formula, symmetry, case, theory, remark, result
YZrSb, P4/nmm, -, PET-MAD-S 1.6 (machine-learned potential), -, min. optical phonon freq. at Γ (imag. as negative) 80.65 cm^-1
monoclinic O12Pu4Sr, C2/m, -, r²SCAN+U, -, spontaneous magnetization 0.41 T
NbMo4, C2/m, -, r2SCAN, -, 4d-projected local density of states at the Fermi level per eV per niobium atom 0.38; 4d-projected local density of states at the Fermi level per eV per molybdenum atom 0.42
C22H30CuN4O14S2, P-1, -, r²SCAN+rVV10, -, calculated smallest direct gap 2.17 eV
hexagonal Be2Ca2CuP3, P6_3/mmc, -, r2SCAN, -, E_f -0.89 eV/atom
a-TiO2, -, F substitutional on O, HSE06, this method missed its lab check; a learned potential made the glass; only 2 of 6 sites gave a value, "standard deviation of the site distribution of vertical levels for the -1 to 0 transition, referenced to the valence band top 0.01 eV"
monoclinic Bi5Ga2Sr4, P2/m, -, r²SCAN+rVV10, -, mean atomic volume 32.9 Å³/atom
cubic GaNbPt, F-43m, calculated at 300 K, r2SCAN, -, frequency at 50% cumulative lattice thermal conductivity 71 cm^-1; frequency at 90% cumulative lattice thermal conductivity 147 cm^-1
trigonal HgS3Se3Zn5, P3m1, -, WC, -, min. optical phonon freq. at Γ (imag. as negative) 22.54 cm^-1
tetragonal ordered SrIn1.5Ga2.5, P-4m2, -, r2SCAN, -, "per-atom electron population of the occupied Ga(4p) states 2.2; gallium 4p band centre (filled states only, Fermi level at zero) -3.33 eV"
TiNi2Pb, Fm-3m, -, r2SCAN, -, E_f -0.14 eV/atom
c-silicon, -, substitutional B atom complexed with an interstitial Fe atom, HSE06, -, "pairing energy ((B(Si)–Fe(i))^+ from B(Si)^- + Fe(i)^+ + h⁺, > 0 is attractive) 0.73 eV; pairing energy ((B(Si)–Fe(i))^0 from B(Si)^- + Fe(i)^+, > 0 is attractive) 0.66 eV"
rhombohedral BaGaRh2, R-3m, -, MS-PBEl, -, mean atomic volume 24.0 Å³/atom
monoclinic C4Hf2NbTi, P2/m, "neutral C vacancy defect (next to 3 Hf, 2 Nb and 1 Ti), 32-atom simulation cell, with respect to the elemental phases", MACE-MPA-0 (machine-learned potential), -, energy of formation 0.98 eV
Bi2Te2S (0001) (R-3m) with a TiO2 (101) (I4_1/amd) overlayer, -, -, r²SCAN+rVV10, -, ideal work of separation (W_sep) 0.252 J/m2; shortest interatomic distance across the interface 3.01 Å; interface dipole (ID) 0.162 eV
orthorhombic Ag2CdSe4Si, Pmn2_1, -, MACE-MPA-0+D3(BJ) (machine-learned potential), -, mean atomic volume 25.4 Å³/atom